Computed values

Crystal, Space group, Functional, Remark, Magnetic moment [μB per formula unit]
PbOsF6, "R-3, rhombohedral", r2SCAN, another spin order may be lower, 2.0
LiBeSiAsSe2, "C2221, orthorhombic", r2SCAN, -, 0.00
TaV3P4, "P-3m1, trigonal", r2SCAN, -, 0.00
AgTlMnTe2, "F222, orthorhombic", PBEsol, -, 0.00
Co7Ir3, P3m1, PBEsol, another spin order may be lower, 13.15
NiCO3, "R-3c, rhombohedral", LAK, in its own antiferromagnetic order, 0.00
CaCe2O4, "Fd-3m, cubic", sX-LDA, another spin order may be lower, 2.00
CeGaO3, "Pnma, orthorhombic", PBEsol+SOC, -, 0.94
Si2P3, "Imm2, orthorhombic", r2SCAN, -, 0.00
Mn8Si2B3, "Pmmn, orthorhombic", r2SCAN, the magnetic order is undecided, 0.00
Ce2NSBr2, "Pmc21, orthorhombic", r2SCAN+rVV10, -, 0.00
Al6AsP5, "P31m, trigonal", r2SCAN+rVV10, -, 0.00